First-principles data

Formula & Space group & System & Method & Remark & Result \\
\hline
L12 TaIr3 & Pm-3m & - & r²SCAN + SOC & The undoped crystal's own electrons and holes change the coefficient by 10 μV/K or more up to 10²¹ per cm³ at 300 K, up to 10²¹ at 600 K and up to 10²¹ at 900 K, and the second set's often at heavier doping and lower temperature too. Those values, of which some even have their sign reversed, hang on the overlap, and on giving electrons and holes the same relaxation time & undoped carriers of each sign (300 K) 5e+21 per cm³; undoped carriers of each sign (600 K) 5.1e+21 per cm³; undoped carriers of each sign (900 K) 5.2e+21 per cm³ \\
YNi3Co4O12 & Im-3 & - & r²SCAN+U shifted to the HSE06 gap & - & refractive index at long wavelengths 2.68; electronic permittivity 7.16; refractive index at 589 nm 2.96; onset of direct absorption at 1 per μm 2.49 eV; calculated onset above band gap 0.13 eV; onset of direct absorption at 10 per μm 2.74 eV \\
Ga5P2As2Sb & C2 & (100) surface, 13.4 Å film & DFT-LDA & doubtful: it includes the strain energy of another functional's geometry & surface energy 1.09 J/m² \\
AgIn2 & I41/amd & - & r2SCAN meta-GGA & - & states at the Fermi level per eV per atom of its element (Ag 4d) 0.052; states at the Fermi level per eV per atom of its element (In 5s) 0.11; states at the Fermi level per eV per atom of its element (In 5p) 0.36 \\
TiO2 (112) [I4_1/amd] with a Mg3Sb2 (0001) overlayer & - & - & r²SCAN+rVV10 & - & work of separation 0.981 J/m²; shortest distance across 1.96 Å; interface dipole -1.60 eV \\
CaCuN & P4_2/mmc & - & r2SCAN meta-GGA & - & rms displacement along one axis at 298 K (Ca) 0.081 Å; rms displacement along one axis at 298 K (Cu) 0.092 Å; rms displacement along one axis at 298 K (N) 0.090 Å \\
Li3Y3PaS8 & R-3m & - & r2SCAN meta-GGA & - & other spins edge below the valence band top 2.25 eV; other spins edge above the conduction band bottom 0.09 eV \\
Y4TiO4Se4 & C2/m & (20-1) surface, ending in Se over Y & r2SCAN meta-GGA & - & filled surface states above valence top 0.40 eV; tensile surface stress averaged over directions 0.0 N/m \\
Ti2I2BrCl & Pmn2_1 & - & r²SCAN+U+rVV10 & - & energy above hull 16 meV/atom; density 4.25 g/cm³; formation energy with spin-orbit coupling -1.320 eV/atom \\
amorphous Ge-Se-Si (37 at.% Se and 17 at.% Si, balance Ge) & - & - & r²SCAN+rVV10 & a learned potential made the glass & density 4.420 g/cm³; Young's modulus 45.975 GPa; mean coordination 3.263; mean bond length 2.428 Å; formation energy -0.070 eV/atom \\
Ba2SrGa2As4 & C2/m & - & r²SCAN+rVV10 & - & elastic constant (C11) 79.4 GPa; elastic constant (C12) 23.2 GPa; elastic constant (C13) 20.9 GPa; elastic constant (C22) 85.4 GPa; elastic constant (C23) 29.7 GPa; elastic constant (C33) 80.2 GPa \\
Cu3AsSeS3 & Cm & - & r2SCAN meta-GGA & - & electrons per atom (filled shells, Cu 3d) 9.7; band centre from the Fermi level (filled shells, Cu 3d) -2.40 eV; electrons per atom (filled shells, As 4s) 1.6; band centre from the Fermi level (filled shells, As 4s) -13.02 eV; electrons per atom (filled shells, As 4p) 2.8; electrons per atom (filled shells, Se 4p) 4.6 \\
Ta4CoC2 & Cmcm & - & r2SCAN meta-GGA & - & states at the Fermi level 0.52 per eV per atom \\
Mg3HgSe4 & P-43m & point defect Se_i, in the growth that favours it most & r²SCAN+rVV10 with HSE06 band edges & - & formation energy with Fermi level at valence band top (charge -2) 6.81 eV \\
LaTa2Ru2 & I4/mmm & - & r2SCAN meta-GGA & metallic, and in good metals electrons carry most of the heat & bulk over shear modulus 4.16; longitudinal sound speed 4.12 km/s; transverse sound speed 1.76 km/s; mean sound speed 1.99 km/s; Debye temperature 215 K; minimum lattice thermal conductivity 0.56 W/(m K) \\
Ti3SiC & Pm-3m & - & SevenNet-l3i5 (machine-learned potential) & - & volume 14.0 Å³ per atom \\
NaHF2 & R-3m & - & r2SCAN meta-GGA & - & electron Frohlich coupling 4.08; electron polaron binding 370 meV; electron polaron mass 1.6 m_e; hole Frohlich coupling 12.6; mean longitudinal polar phonon 85 meV \\
BaPt & P6_3/mmc & - & r²SCAN + SOC & The undoped crystal's own electrons and holes change the coefficient by 10 μV/K or more up to 10²¹ per cm³ at 300 K, up to 10²¹ at 600 K and up to 10²¹ at 900 K, and the second set's often at heavier doping and lower temperature too. Those values, of which some even have their sign reversed, hang on the overlap, and on giving electrons and holes the same relaxation time. HSE06 gives these bands no gap & undoped Seebeck coefficient with scattering by density of states (300 K) -3 μV/K; undoped Seebeck coefficient with scattering by density of states (600 K) 4 μV/K; undoped Seebeck coefficient with scattering by density of states (900 K) 8 μV/K \\
LaNiB3O7 & Cmme & at 600 K & r²SCAN+U & - & cubic forces at classical thermal displacements percent of harmonic 15; four phonon percent of heat carrying phonons scattering 10; tunnelling percent of conductivity 16 \\
CrNi2Pt & P4/mmm & - & r²SCAN + SOC & - & orbital moments (spins along c, Cr) 0.054 μB; orbital moments (spins along c, Ni) 0.019 μB; orbital moments (spins along c, Pt) 0.072 μB; orbital moments (spins along a, Pt) 0.068 μB \\
NiSc2GeO6 & R3 & - & HSE06 hybrid DFT & - & calculated least direct gap 5.41 eV \\
Sr3AsIBr2 & P4/mmm & - & HSE06 hybrid DFT & - & elastic Debye temperature 213.7 K \\
Ba2NiAs2 & C2/m & - & r²SCAN+rVV10 & - & states at the Fermi level per eV per atom of its element (Ba 5d) 0.25; states at the Fermi level per eV per atom of its element (Ni 3d) 1.40; states at the Fermi level per eV per atom of its element (As 4s) 0.015; states at the Fermi level per eV per atom of its element (As 4p) 0.53 \\
GeSb2Te4 (0001) with a NbB (111) overlayer & - & - & r²SCAN+rVV10 & - & shortest distance across 2.27 Å; interface dipole -0.10 eV \\
Mn2Ni5Sn & Pbam & - & r²SCAN + SOC & - & spin magnetisation 1.20 T \\
MgLaAg2Cu2 & P-3m1 & - & DFT (PBEsol) & - & lowest optical phonon at the zone centre (negative if imaginary) 61.82 cm⁻¹ \\
LaRu2GeP & I4mm & - & r2SCAN meta-GGA & - & interband ε2 (3 eV) 12; interband ε2 (5 eV) 10 \\
RaMn(CO3)F2 & P63/m & - & HSE06 hybrid DFT & - & calculated least direct gap 5.55 eV; calculated band gap with spin-orbit coupling 5.50 eV \\
C10H12Br10S8 & P-1 & - & r²SCAN+rVV10 & - & electrons per atom (filled shells, C 2p) 3.2; electrons per atom (filled shells, H 1s) 0.6; band centre from the valence band top (filled shells, H 1s) -5.74 eV; electrons per atom (filled shells, S 3p) 3.8; electrons per atom (filled shells, Br 4p) 5.1; band centre from the valence band top (filled shells, Br 4p) -2.61 eV \\
Pt3Si & I4/mcm & (211) surface & r2SCAN meta-GGA & - & surface energy 1.56 J/m² \\
MnFe3Sb2(PO4)6 & P1 & - & r²SCAN+U & - & bulk over shear modulus 1.66; longitudinal sound speed 5.07 km/s; transverse sound speed 2.93 km/s; mean sound speed 3.25 km/s; Debye temperature 410 K; minimum lattice thermal conductivity 1.1 W/(m K) \\
L21 Pd2MnSn & - & - & r2SCAN meta-GGA & - & mean linear thermal expansion (1000 K) 16.5 ppm/K \\